First-principles data

| formula | space group | method | cell volume V [Å³] | number of atoms in the cell | volume per atom [Å³] |
|---|---|---|---|---|---|
| PtNbS$_2$Se$_2$ | P3m1, no. 156 | PBE+D3(BJ) | 121.2 | 6 | 20.19 |